[Stillinger-Weber (force field)] Cd₃Hg₂ZnS₆ (#156): unit cell volume (12 atoms) = 287.9 Å³, volume per atom = 23.99 Å³
[r2SCAN meta-GGA] SrLaZr₂O₆ (#121): unit cell volume (Z = 2) = 279.3 Å³
[r²SCAN+rVV10] NaSmCoWO₆ (#4): unit cell volume (Z = 2) = 230.4 Å³
[r2SCAN meta-GGA] Bi2O3(SeO4) (P21): unit cell volume (Z = 4) = 582.8 Å³
[HSE06 hybrid DFT] GaSbO₃ (#54): unit cell volume (Z = 4) = 269.6 Å³
[MACE-MPA-0 (machine-learned potential)] Lu₆Pb₃O₂ (#139): unit cell volume (Z = 2) = 521.3 Å³
[DFT (PBEsol)] ordered Cd₀.₅Mg₀.₅Se₀.₂₅Te₀.₇₅ (#25): unit cell volume (8 atoms) = 255.7 Å³
[r2SCAN meta-GGA] Ni₂GaO₄ (#227): unit cell volume (56 atoms) = 549.4 Å³